Simulation summary

Calculations on SrCuF4 [I4/mcm] with r2SCAN shifted to the HSE06 gap yield an absorption threshold for vertical transitions at α = 1 μm⁻¹ of 5.64 eV, a calculated absorption edge offset above Eg of 0.08 eV, an absorption threshold for vertical transitions at α = 10 μm⁻¹ of 5.72 eV, a direct optical absorption coefficient α at λ = 589 nm of 0.00 per μm and a theoretical maximum power conversion efficiency of a 0.5 μm thick solar cell from direct absorption of 0.0 %.
Calculations on Rb3ScNb2O8 [P-3m1] with r2SCAN shifted to the HSE06 gap yield an absorption threshold for vertical transitions at α = 1 μm⁻¹ of 5.76 eV, a calculated absorption edge offset above Eg of 0.14 eV, an absorption threshold for vertical transitions at α = 10 μm⁻¹ of 6.19 eV, a direct optical absorption coefficient α at λ = 589 nm of 0.00 per μm and a theoretical maximum power conversion efficiency of a 0.5 μm thick solar cell from direct absorption of 0.0 %.
Calculations on CsPO3 [Pnma] with r2SCAN shifted to the HSE06 gap yield an absorption threshold for vertical transitions at α = 1 μm⁻¹ of 7.82 eV, a calculated absorption edge offset above Eg of 1.18 eV, an absorption threshold for vertical transitions at α = 10 μm⁻¹ of 8.56 eV, a direct optical absorption coefficient α at λ = 589 nm of 0.00 per μm and a theoretical maximum power conversion efficiency of a 0.5 μm thick solar cell from direct absorption of 0.0 %.
Calculations on C16H16O6 [P-1] with r2SCAN+rVV10 shifted to the HSE06 gap yield an absorption threshold for vertical transitions at α = 1 μm⁻¹ of 3.97 eV, a calculated absorption edge offset above Eg of 0.16 eV, an absorption threshold for vertical transitions at α = 10 μm⁻¹ of 3.97 eV, a direct optical absorption coefficient α at λ = 589 nm of 0.00 per μm and a theoretical maximum power conversion efficiency of a 0.5 μm thick solar cell from direct absorption of 0.0 %.
With r2SCAN shifted to the HSE06 gap, we obtain for NaAgPtF6 [P-31c] an absorption threshold for vertical transitions at α = 1 μm⁻¹ of 3.74 eV, a calculated absorption edge offset above Eg of 0.17 eV, an absorption threshold for vertical transitions at α = 10 μm⁻¹ of 3.81 eV, a direct optical absorption coefficient α at λ = 589 nm of 0.00 per μm and a theoretical maximum power conversion efficiency of a 0.5 μm thick solar cell from direct absorption of 0.5 %.
With r2SCAN+U shifted to the HSE06 gap, we obtain for Na2FeGeCl6 [P1] an absorption threshold for vertical transitions at α = 1 μm⁻¹ of 3.70 eV, a calculated absorption edge offset above Eg of 0.02 eV, an absorption threshold for vertical transitions at α = 10 μm⁻¹ of 4.00 eV, a direct optical absorption coefficient α at λ = 589 nm of 0.00 per μm and a theoretical maximum power conversion efficiency of a 0.5 μm thick solar cell from direct absorption of 0.6 %.
Calculations on Li4HfTiO6 [C2] with r2SCAN shifted to the HSE06 gap yield an absorption threshold for vertical transitions at α = 1 μm⁻¹ of 5.31 eV, a calculated absorption edge offset above Eg of 0.24 eV, an absorption threshold for vertical transitions at α = 10 μm⁻¹ of 5.45 eV, a direct optical absorption coefficient α at λ = 589 nm of 0.00 per μm and a theoretical maximum power conversion efficiency of a 0.5 μm thick solar cell from direct absorption of 0.0 %.
Calculations on Ce2NCl3 [Ibam] with r2SCAN+U shifted to the HSE06 gap yield an absorption threshold for vertical transitions at α = 1 μm⁻¹ of 3.84 eV, a calculated absorption edge offset above Eg of 0.00 eV, an absorption threshold for vertical transitions at α = 10 μm⁻¹ of 5.57 eV, a direct optical absorption coefficient α at λ = 589 nm of 0.00 per μm and a theoretical maximum power conversion efficiency of a 0.5 μm thick solar cell from direct absorption of 0.1 %.
With r2SCAN shifted to the HSE06 gap, we obtain for SrAl2O4 [C2] an absorption threshold for vertical transitions at α = 1 μm⁻¹ of 6.49 eV, a calculated absorption edge offset above Eg of 0.60 eV, an absorption threshold for vertical transitions at α = 10 μm⁻¹ of 7.17 eV, a direct optical absorption coefficient α at λ = 589 nm of 0.00 per μm and a theoretical maximum power conversion efficiency of a 0.5 μm thick solar cell from direct absorption of 0.0 %.
Calculations on Zn2(O2)(SeO4)2 [P21/c] with r2SCAN shifted to the HSE06 gap yield an absorption threshold for vertical transitions at α = 1 μm⁻¹ of 5.10 eV, a calculated absorption edge offset above Eg of 0.19 eV, an absorption threshold for vertical transitions at α = 10 μm⁻¹ of 6.08 eV, a direct optical absorption coefficient α at λ = 589 nm of 0.00 per μm and a theoretical maximum power conversion efficiency of a 0.5 μm thick solar cell from direct absorption of 0.0 %.
Calculations on C14H16CuF6N8O6S2 [P-1] with r2SCAN+rVV10 shifted to the HSE06 gap yield an absorption threshold for vertical transitions at α = 1 μm⁻¹ of 4.19 eV, a calculated absorption edge offset above Eg of 0.14 eV, an absorption threshold for vertical transitions at α = 10 μm⁻¹ of 6.80 eV, a direct optical absorption coefficient α at λ = 589 nm of 0.00 per μm and a theoretical maximum power conversion efficiency of a 0.5 μm thick solar cell from direct absorption of 0.0 %.
Calculations on C32H26F10N2O4 [P-1] with r2SCAN+rVV10 shifted to the HSE06 gap yield an absorption threshold for vertical transitions at α = 1 μm⁻¹ of 4.07 eV, a calculated absorption edge offset above Eg of 0.01 eV, an absorption threshold for vertical transitions at α = 10 μm⁻¹ of 5.54 eV, a direct optical absorption coefficient α at λ = 589 nm of 0.00 per μm and a theoretical maximum power conversion efficiency of a 0.5 μm thick solar cell from direct absorption of 0.0 %.
With r2SCAN+rVV10 shifted to the HSE06 gap, we obtain for Ba2OS [R-3m] an absorption threshold for vertical transitions at α = 1 μm⁻¹ of 3.19 eV, a calculated absorption edge offset above Eg of 0.15 eV, an absorption threshold for vertical transitions at α = 10 μm⁻¹ of 3.65 eV, a direct optical absorption coefficient α at λ = 589 nm of 0.00 per μm and a theoretical maximum power conversion efficiency of a 0.5 μm thick solar cell from direct absorption of 2.7 %.
With r2SCAN shifted to the HSE06 gap + SOC, we obtain for NaCa2AcO4 [I4/mmm] an absorption threshold for vertical transitions at α = 1 μm⁻¹ of 5.17 eV, a calculated absorption edge offset above Eg of 1.18 eV, an absorption threshold for vertical transitions at α = 10 μm⁻¹ of 5.96 eV, a direct optical absorption coefficient α at λ = 589 nm of 0.00 per μm and a theoretical maximum power conversion efficiency of a 0.5 μm thick solar cell from direct absorption of 0.0 %.
Calculations on RaVF6 [C2/m] with r2SCAN+U shifted to the HSE06 gap yield an absorption threshold for vertical transitions at α = 1 μm⁻¹ of 3.39 eV, a calculated absorption edge offset above Eg of 0.15 eV, an absorption threshold for vertical transitions at α = 10 μm⁻¹ of 6.21 eV, a direct optical absorption coefficient α at λ = 589 nm of 0.00 per μm and a theoretical maximum power conversion efficiency of a 0.5 μm thick solar cell from direct absorption of 0.6 %.
With r2SCAN+rVV10 shifted to the HSE06 gap, we obtain for K2Tb2ZrS6 [C2/m] (remark: 4f levels left out) an absorption threshold for vertical transitions at α = 1 μm⁻¹ of 3.44 eV, a calculated absorption edge offset above Eg of 0.67 eV, an absorption threshold for vertical transitions at α = 10 μm⁻¹ of 3.56 eV, a direct optical absorption coefficient α at λ = 589 nm of 0.00 per μm and a theoretical maximum power conversion efficiency of a 0.5 μm thick solar cell from direct absorption of 1.4 %.
With r2SCAN+rVV10 shifted to the HSE06 gap, we obtain for LaIBrF [R3m] an absorption threshold for vertical transitions at α = 1 μm⁻¹ of 4.05 eV, a calculated absorption edge offset above Eg of 0.05 eV, an absorption threshold for vertical transitions at α = 10 μm⁻¹ of 4.46 eV, a direct optical absorption coefficient α at λ = 589 nm of 0.00 per μm and a theoretical maximum power conversion efficiency of a 0.5 μm thick solar cell from direct absorption of 0.0 %.
Calculations on Tl2SnF4 [P21/m] with r2SCAN shifted to the HSE06 gap yield an absorption threshold for vertical transitions at α = 1 μm⁻¹ of 3.38 eV, a calculated absorption edge offset above Eg of 0.21 eV, an absorption threshold for vertical transitions at α = 10 μm⁻¹ of 3.41 eV, a direct optical absorption coefficient α at λ = 589 nm of 0.00 per μm and a theoretical maximum power conversion efficiency of a 0.5 μm thick solar cell from direct absorption of 1.7 %.
Calculations on (H3O)Cr(H5O2)F5·2H2O [Pc] with r2SCAN+U+rVV10 shifted to the HSE06 gap yield an absorption threshold for vertical transitions at α = 1 μm⁻¹ of 6.94 eV, a calculated absorption edge offset above Eg of 1.44 eV, an absorption threshold for vertical transitions at α = 10 μm⁻¹ of 6.97 eV, a direct optical absorption coefficient α at λ = 589 nm of 0.00 per μm and a theoretical maximum power conversion efficiency of a 0.5 μm thick solar cell from direct absorption of 0.0 %.
With r2SCAN+rVV10 shifted to the HSE06 gap, we obtain for C14H11ClN2O4S [P21] an absorption threshold for vertical transitions at α = 1 μm⁻¹ of 4.40 eV, a calculated absorption edge offset above Eg of 0.02 eV, an absorption threshold for vertical transitions at α = 10 μm⁻¹ of 4.73 eV, a direct optical absorption coefficient α at λ = 589 nm of 0.00 per μm and a theoretical maximum power conversion efficiency of a 0.5 μm thick solar cell from direct absorption of 0.0 %.
Calculations on NaAlSiO4 [Pca21] with r2SCAN shifted to the HSE06 gap yield an absorption threshold for vertical transitions at α = 1 μm⁻¹ of 7.70 eV, a calculated absorption edge offset above Eg of 1.18 eV, an absorption threshold for vertical transitions at α = 10 μm⁻¹ of 8.10 eV, a direct optical absorption coefficient α at λ = 589 nm of 0.00 per μm and a theoretical maximum power conversion efficiency of a 0.5 μm thick solar cell from direct absorption of 0.0 %.
With r2SCAN+rVV10 shifted to the HSE06 gap, we obtain for K2NpBr4Cl2 [C2/m] an absorption threshold for vertical transitions at α = 1 μm⁻¹ of 3.48 eV, a calculated absorption edge offset above Eg of 0.15 eV, an absorption threshold for vertical transitions at α = 10 μm⁻¹ of 4.42 eV, a direct optical absorption coefficient α at λ = 589 nm of 0.00 per μm and a theoretical maximum power conversion efficiency of a 0.5 μm thick solar cell from direct absorption of 0.5 %.
Calculations on Na3Ag3CdCl8 [R-3m] with r2SCAN shifted to the HSE06 gap yield an absorption threshold for vertical transitions at α = 1 μm⁻¹ of 5.01 eV, a calculated absorption edge offset above Eg of 0.86 eV, an absorption threshold for vertical transitions at α = 10 μm⁻¹ of 6.05 eV, a direct optical absorption coefficient α at λ = 589 nm of 0.00 per μm and a theoretical maximum power conversion efficiency of a 0.5 μm thick solar cell from direct absorption of 0.0 %.
Calculations on InBF4 [Pmn21] with r2SCAN shifted to the HSE06 gap yield an absorption threshold for vertical transitions at α = 1 μm⁻¹ of 5.40 eV, a calculated absorption edge offset above Eg of 0.04 eV, an absorption threshold for vertical transitions at α = 10 μm⁻¹ of 5.51 eV, a direct optical absorption coefficient α at λ = 589 nm of 0.00 per μm and a theoretical maximum power conversion efficiency of a 0.5 μm thick solar cell from direct absorption of 0.0 %.
Calculations on Be2I3Cl [Cm] with r2SCAN+rVV10 shifted to the HSE06 gap yield an absorption threshold for vertical transitions at α = 1 μm⁻¹ of 5.56 eV, a calculated absorption edge offset above Eg of 0.32 eV, an absorption threshold for vertical transitions at α = 10 μm⁻¹ of 5.81 eV, a direct optical absorption coefficient α at λ = 589 nm of 0.00 per μm and a theoretical maximum power conversion efficiency of a 0.5 μm thick solar cell from direct absorption of 0.0 %.
With r2SCAN shifted to the HSE06 gap, we obtain for CaTiO3 [Cmcm] an absorption threshold for vertical transitions at α = 1 μm⁻¹ of 3.94 eV, a calculated absorption edge offset above Eg of 0.27 eV, an absorption threshold for vertical transitions at α = 10 μm⁻¹ of 4.18 eV, a direct optical absorption coefficient α at λ = 589 nm of 0.00 per μm and a theoretical maximum power conversion efficiency of a 0.5 μm thick solar cell from direct absorption of 0.1 %.
Calculations on C16H28N2O5 [P1] with r2SCAN+rVV10 shifted to the HSE06 gap yield an absorption threshold for vertical transitions at α = 1 μm⁻¹ of 5.14 eV, a calculated absorption edge offset above Eg of 0.02 eV, an absorption threshold for vertical transitions at α = 10 μm⁻¹ of 5.86 eV, a direct optical absorption coefficient α at λ = 589 nm of 0.00 per μm and a theoretical maximum power conversion efficiency of a 0.5 μm thick solar cell from direct absorption of 0.0 %.
Calculations on Zr2ON2 [Cc] with r2SCAN shifted to the HSE06 gap yield an absorption threshold for vertical transitions at α = 1 μm⁻¹ of 3.18 eV, a calculated absorption edge offset above Eg of 0.02 eV, an absorption threshold for vertical transitions at α = 10 μm⁻¹ of 3.42 eV, a direct optical absorption coefficient α at λ = 589 nm of 0.00 per μm and a theoretical maximum power conversion efficiency of a 0.5 μm thick solar cell from direct absorption of 2.9 %.
With r2SCAN+rVV10 shifted to the HSE06 gap, we obtain for NaTlGa2Cl8 [R-3] an absorption threshold for vertical transitions at α = 1 μm⁻¹ of 6.26 eV, a calculated absorption edge offset above Eg of 0.05 eV, an absorption threshold for vertical transitions at α = 10 μm⁻¹ of 6.46 eV, a direct optical absorption coefficient α at λ = 589 nm of 0.00 per μm and a theoretical maximum power conversion efficiency of a 0.5 μm thick solar cell from direct absorption of 0.0 %.
Calculations on LuPS4 [P21/c] with r2SCAN+rVV10 shifted to the HSE06 gap yield an absorption threshold for vertical transitions at α = 1 μm⁻¹ of 3.54 eV, a calculated absorption edge offset above Eg of 0.41 eV, an absorption threshold for vertical transitions at α = 10 μm⁻¹ of 4.21 eV, a direct optical absorption coefficient α at λ = 589 nm of 0.00 per μm and a theoretical maximum power conversion efficiency of a 0.5 μm thick solar cell from direct absorption of 1.5 %.
With r2SCAN shifted to the HSE06 gap, we obtain for CaRh2O4 [Pnma] an absorption threshold for vertical transitions at α = 1 μm⁻¹ of 3.10 eV, a calculated absorption edge offset above Eg of 0.35 eV, an absorption threshold for vertical transitions at α = 10 μm⁻¹ of 3.28 eV, a direct optical absorption coefficient α at λ = 589 nm of 0.00 per μm and a theoretical maximum power conversion efficiency of a 0.5 μm thick solar cell from direct absorption of 4.1 %.
Calculations on ZnFeO(PO4) [Cc] with r2SCAN+U shifted to the HSE06 gap yield an absorption threshold for vertical transitions at α = 1 μm⁻¹ of 3.79 eV, a calculated absorption edge offset above Eg of 0.19 eV, an absorption threshold for vertical transitions at α = 10 μm⁻¹ of 3.91 eV, a direct optical absorption coefficient α at λ = 589 nm of 0.00 per μm and a theoretical maximum power conversion efficiency of a 0.5 μm thick solar cell from direct absorption of 0.5 %.